Calculated properties

Q: What does r2SCAN+U give for Ca2PbWO6 (C2/c, #15)?
A: The magnetic moment is 0.00 μB per formula unit.

Task: estimate the DFT-PBEsol result for MnCo2Al (P4_2/mmc, #131) (remark: another spin order may be lower).
Answer: net moment per formula unit 4.04 μB

Task: estimate the DFT-PBE result for MnCo (Pm-3m, #221).
Answer: total magnetic moment 4.04 μB per formula unit

Task: estimate the DFT-r2SCAN result for Co2Be (I4/mcm, #140).
Answer: total magnetic moment per formula unit 3.20 Bohr magnetons

Task: estimate the r2SCAN+rVV10 result for LiBePdBr5 (Pm).
Answer: total magnetic moment 0.00 μB per formula unit

Task: estimate the r2SCAN+rVV10 result for Cs2CuSbCl6 (Fm-3m, #225).
Answer: magnetic moment 0.00 μB per formula unit

Task: estimate the PBEsol+SOC result for CeScSi (I4/mmm).
Answer: total magnetic moment per formula unit 0.84 μB

Task: estimate the TASK result for TiCo3B2 (P6/mmm).
Answer: total spin moment per formula unit 0.42 μB

Q: What does DFT-r2SCAN give for FePd2 (Pnma, #62)?
A: The total magnetic moment is 4.06 μB per formula unit.

Q: What does r2SCAN+rVV10 give for SiPCl (Pmn2_1, #31)?
A: The net magnetic moment is 0.00 μB/formula unit.

Task: estimate the DFT-r2SCAN result for ScRu2P2 (I4/mmm, #139).
Answer: total spin moment per formula unit 0.00 μB

Task: estimate the DFT-PBEsol result for Zr5Cr (Cmmm, #65) (remark: doubtful: it relaxed to a cell whose proportions differ from the given one's by over 8%).
Answer: magnetic moment 0.43 μB/formula unit

Q: What does DFT-r2SCAN give for GdGa2 (P6/mmm) (remark: other calculations of this phase find no net moment)?
A: The total spin moment is 7.27 μB/formula unit.

Q: What does DFT-r2SCAN give for ScGa5(BO3)6 (P-1, #2)?
A: The total magnetic moment per formula unit is 0.00 μB.

Task: estimate the DFT-PBE result for Ta2Al (Cmmm, #65).
Answer: magnetic moment per formula unit 0.00 μB

Q: What does DFT-r2SCAN give for MnP-type ruthenium monophosphide?
A: The total moment μ_tot is 0.00 μB per formula unit.

Q: What does DFT (LDA) give for Mg2CuO3 (P-3m1, #164) (remark: another spin order may be lower)?
A: The total magnetic moment per formula unit is 1.00 μB.

Q: What does DFT-r2SCAN give for MnZn5 (Cm, #8)?
A: The total moment μ_tot is 0.00 μB per formula unit.

Q: What does r2SCAN+rVV10 give for Cs3YV2O8 (P-3m1, #164)?
A: The net moment per formula unit is 0.00 μB.

Task: estimate the HSEsol result for Cu2MnAl Heusler alloy (Fm-3m).
Answer: magnetic moment per formula unit 4.09 μB

Task: estimate the r2SCAN+rVV10 result for Ac4Sb3Br (Pm-3m, #221).
Answer: total magnetic moment per formula unit 0.00 μB

Q: What does DFT-r2SCAN give for Na6WP4 (P6_3mc, #186)?
A: The magnetic moment is 0.00 μB/formula unit.

Task: estimate the HSE12s result for Mn3AuN (P-4m2, #115).
Answer: total magnetic moment per formula unit 0.00 Bohr magnetons

Q: What does DFT-PBEsol give for Ni4Ga3Sn2 (I4/mmm, #139)?
A: The total moment μ_tot is 0.00 μB per formula unit.